Simulation summary

Compound  Space group  Case  Theory  ΔV/V_0 [%]
4H-SnS2  -  under 6 GPa pressure  r2SCAN+D3(BJ)  -11.72
LiIO3  P63  at 10 GPa  r2SCAN meta-GGA  -16.10
In3NAs2  P3m1, trigonal  under 1 GPa pressure  r2SCAN meta-GGA  -1.406
Ho2CN2O2  P-3m1  at 10 GPa  DFT (PBEsol)  -6.605
Ti2Co  I4/mmm  at 4 GPa  r2SCAN meta-GGA  -2.715
HfZrTaS6  P3m1, trigonal  under 2 GPa pressure  r2SCAN+D3(BJ)  -4.651
PbZnSSe  R3m, rhombohedral  under 2 GPa pressure  r2SCAN+rVV10  -4.373
CrRh4CuGa2  P4/mmm, tetragonal  under 10 GPa pressure  r2SCAN meta-GGA  -4.136
Pt4Pd5  I4/mmm, tetragonal  under 6 GPa pressure  r2SCAN meta-GGA  -2.557